| crystal | space group | system | method | mobility of holes at 300 K by AMSET [cm²/(V s)] | Seebeck coefficient with 10¹⁹ holes per cm³ at 300 K by AMSET [μV/K] | peak power factor with holes at 300 K by AMSET [μW/(cm K²)] |
|---|---|---|---|---|---|---|
| LiAl3GeSb2 | Imm2 | temperature: 300, carriers: holes, doping: 19 | AMSET in r2SCAN with spin-orbit coupling | 502 | 221 | 23.2 |